Calculated properties

We ran r2SCAN+rVV10 on AgLaSrSeS<sub>2</sub> (Cmcm, No. 63) and found that its Se 4p-band center vs. VBM (occupied states) is -2.09 eV, its S 3p orbital occupancy per atom is 5.0 and its S 3p-band center vs. VBM (occupied states) is -1.85 eV.
When RbCe2AgSe4 (Cmcm) is calculated with r2SCAN+rVV10, the Ce 4f-band center vs. VBM (occupied states) is -0.22 eV, the Se 4p orbital occupancy per atom is 4.7 and the Se 4p-band center vs. VBM (occupied states) is -2.73 eV.